Simulation summary

With r²SCAN, we obtain for ScGeTe in P4/nmm an E_f of -0.86 eV per atom.

With r2SCAN+rVV10, we obtain for C10H12O14Y2 in P-1 a conduction-band density-of-states effective mass of 24 m0, a N_c at 300 K of 3e+21 cm^-3, an energy separation between the two lowest conduction bands of 1.15 eV, an effective mass of holes of 5.5 m0, a DOS effective mass m*_DOS (holes) of 5.9 m0 and a 300 K effective density of valence-band states N_V of 3.6e+20 cm^-3.

With r2SCAN+rVV10 with HSE06 band edges, we obtain for a fluorine-for-oxygen substitution (F_O) in Te4O9 in R-3 (at (0.02, 0.17, 0.26), Wyckoff 18f, μ_i from equilibrium with the crystal's decomposition phases) (remark: further charges may be stable) an energy of defect formation with the Fermi level at the gap centre of 0.15 eV.

Calculations on MgLi4P2 in P4_2/mnm with HSE yield an E_f of -0.69 eV per atom.

Calculations on holes in the valence band of gahnite (ZnAl2O4) with r2SCAN with spin–orbit coupling yield a thermoelectric power at 600 K and a carrier density of 1e+18 cm⁻³ of 804 uV/K, a thermoelectric power at 600 K and a carrier density of 1e+19 cm⁻³ of 606 uV/K, a thermoelectric power at 600 K and a carrier density of 1e+20 cm⁻³ of 408 uV/K and a thermoelectric power at 600 K and a carrier density of 1e+21 cm⁻³ of 213 uV/K.

Calculations on Pt2Ag2Au5 in P-1 with r²SCAN yield an elastic constant C24 of 0.5 GPa, an elastic constant C25 of 10.2 GPa, an elastic constant C26 of 0.7 GPa, an elastic constant C34 of 4.0 GPa, an elastic constant C35 of 1.2 GPa and an elastic constant C36 of 2.3 GPa.

With HSE, we obtain for C13H10Br2N2 in C2/c a calculated minimum direct band gap of 4.48 eV and a calculated band-gap energy (incl. SOC) of 4.42 eV.

With r²SCAN, we obtain for Ti6AgSb2 in P-62m a distance between the nearest titanium and silver atoms of 2.59 angstrom and a distance between the nearest titanium and antimony atoms of 2.77 angstrom.